DFT results

r2SCAN+rVV10 predicts that the (102) surface of Co4Pt in P21/m has a surface formation energy of 2.5 J m⁻².

r2SCAN+rVV10 gives the (0001) rhombohedral Bi2GeTe4 surface in No. 166 a semilocal electron affinity χ = E_vac − E_C of 4.23 eV and a surface semilocal IP of 4.76 eV.

r²SCAN gives orthorhombic lanthanum copper oxide in No. 64 a T_N of 247 K, a molecular-field ordering temperature of 462 K, a Curie–Weiss temperature of -222 K, a bandwidth of the spin-wave dispersion of 495 meV and a maximum spin wave speed c_max of 170 km s⁻¹. Experimentally, it has a Néel temperature of 290 K.

r2SCAN+rVV10 shifted to the HSE06 gap gives monoclinic C11H14N2O6S in No. 4 an optical absorption edge at 1 μm⁻¹ (direct transitions only) of 4.74 eV, a calculated absorption edge offset above E_g of 0.00 eV, an optical absorption edge at 10 μm⁻¹ (direct transitions only) of 4.79 eV, a direct contribution to the absorption coefficient at 589 nm of 0.00 per μm and a maximum theoretical PV efficiency for a 0.5-micrometer-thick absorber (direct absorption only) of 0.0 %.

r²SCAN predicts that tetragonal Ti2FePt2CuAl2 in No. 115 has a G-modulus of 65.5 GPa, a Young's modulus E of 175 GPa, a transverse contraction ratio of 0.34, a density of 9.67 g/cm^3, a B of 178 GPa and a universal elastic anisotropy index of 1.6.

r²SCAN gives osmium-189 Mössbauer spectra of monoclinic Na2OsO5(O2) in No. 4 an Os IS (vs. 189Ir source) of -3.22 mm/s.

GW (G₀W₀@r2SCAN) predicts that SnPO3F in P21/c has a calculated minimum direct energy gap of 5.90 eV, a Z factor at the valence band edge of 0.82, a quasi-particle pole strength at the conduction band bottom of 0.85, a calculated E_g (with SOC) of 5.88 eV and a calculated minimum direct band gap with spin-orbit coupling of 5.88 eV.

SCAN0 predicts that monoclinic BaScAgSe3 in No. 11 (+1.6% (001) biaxial strain) has a calculated band gap of 2.5 eV.

PBEsol+SOC gives the (001) surface of MnPt6Ni5 in P2/m (6.5 Å film) a N(E) within ~0.2 eV of E_F of 1.729 states/eV per atom, a largest on-site spin moment of 3.310 μB and a max. abs. orbital moment on a single atom of 0.074 μB.

r²SCAN gives RhNi2AgAl4 in P4/mmm a volume of 13 Å^3/atom.

r²SCAN predicts that BaYAgSSe2 in Cmcm has a volume of 26 Å^3/atom.

r2SCAN+rVV10 gives monoclinic C4H2KN3O in No. 14 a K/G of 3.27, a longitudinal wave velocity of 4.21 km s⁻¹, a transverse sound velocity of 1.96 km s⁻¹, an average sound velocity of 2.21 km s⁻¹, a T_D of 278 K and a κ_min of 0.81 W m-1 K-1.

r²SCAN predicts that CeThNi2Ge2 in P-3m1 has a volume of 20 Å^3/atom.

r2SCAN+U predicts that monoclinic Ge2V2O7 in No. 15 (remark: without LO-TO splitting) has a highest optical phonon frequency at Γ of 919 1/cm.

r2SCAN+rVV10 gives triclinic ZnIn2Te2S2 in No. 1 a second-order elastic constant C11 of 44.6 GPa, a second-order elastic constant C12 of 30.6 GPa, a second-order elastic constant C13 of 29.3 GPa, a second-order elastic constant C22 of 55.0 GPa, a second-order elastic constant C23 of 29.6 GPa and a second-order elastic constant C33 of 57.3 GPa.

HISS predicts that orthorhombic cobalt monosilicide in No. 71 (+3.38% shear, axes [010] and [001]) has a calculated band gap of 0.0 eV.